compound  space group  method  remark  result
glassy 37.1In₂O₃–14.4Ga₂O₃–27.3SnO₂–21.2ZnO (mol%)  -  r2SCAN+rVV10  a learned potential made the glass  specific mass 6.41 g cm⁻³
SrY3In4  P4/mmm  r2SCAN  -  modulus of rigidity 24.9 GPa; tensile modulus 64.6 GPa; Poisson's ratio 0.30; volumetric mass density 6.06 g cm⁻³; bulk modulus 52.9 GPa; universal anisotropy index A^U 3.3